| crystal | method | remark | result |
|---|---|---|---|
| crystalline TaVN2 on amorphous Al2O3 with 7 O/nm² between them | r²SCAN with HSE06 band edges | a learned potential made the glass; doubtful | Schottky barrier to the valence band 2.328 eV |
| amorphous Ta0.7Y0.3O2.2 on 4H-SiC | r²SCAN with hybrid band edges | a learned potential made the glass | hole barrier height 2.399 eV |
| amorphous BYO3 on 4H-SiC | r²SCAN with hybrid band edges | a learned potential made the glass | hole barrier height 2.61 eV |
| interface between W$_3$Cd and HfSiO$_4$ | r²SCAN with HSE06 band edges | a learned potential made the glass; doubtful | Schottky barrier to the valence band 4.758 eV |
| interface between crystalline Hf$_3$Zr and HfSiO$_4$, with 4.5 O/nm² at the interface | r²SCAN with HSE06 band edges | a learned potential made the glass; doubtful | Schottky barrier to the valence band 4.814 eV |
| film of In on β-Ga$_2$O$_3$(100) | r²SCAN with HSE06 band edges | this method failed its lab check | Schottky barrier to the valence band 3.63 eV |
| interface between Sc and HfO$_2$ | r²SCAN with HSE06 band edges | a learned potential made the glass; doubtful | Schottky barrier to the valence band 4.49 eV |
| interface between Ba$_3$Ag and HfO$_2$ | r²SCAN with HSE06 band edges | a learned potential made the glass; doubtful | Schottky barrier to the valence band 4.61 eV |
| interface between crystalline Pt$_3$Ir and ZrO$_2$, with 2 O/nm² at the interface | r²SCAN with HSE06 band edges | a learned potential made the glass; doubtful | Schottky barrier to the valence band 2.429 eV |
| interface between largely disordered PbZn and Al$_2$O$_3$, with 4.5 O/nm² at the interface | r²SCAN with HSE06 band edges | a learned potential made the glass; doubtful | Schottky barrier to the valence band 3.62 eV |
| 4H-SiC–Ga$_{0.6}$La$_{0.4}$O$_{1.5}$ interface | r²SCAN with hybrid band edges | a learned potential made the glass | hole barrier height 2.227 eV |
| interface between CaLu and HfO$_2$ | r²SCAN with HSE06 band edges | a learned potential made the glass; doubtful | Schottky barrier to the valence band 4.659 eV |
| interface between Au$_3$Ni and HfO$_2$ | r²SCAN with HSE06 band edges | a learned potential made the glass; doubtful | Schottky barrier to the valence band 3.192 eV |
| interface between crystalline NbVN$_2$ and HfO$_2$, with 2 O/nm² at the interface | r²SCAN with HSE06 band edges | a learned potential made the glass; doubtful | Schottky barrier to the valence band 3.58 eV |
| Pm-3m NiAl(111) on I-43d Bi4Ge3O12(110) | r²SCAN+rVV10 with HSE06 band edges | this method failed a lab check: a barrier's change between two metals on one substrate | Schottky barrier to the valence band 3.10 eV |
| crystalline WZr on amorphous ZrO2 with 7 O/nm² between them | r²SCAN with HSE06 band edges | a learned potential made the glass; doubtful | Schottky barrier to the valence band 4.212 eV |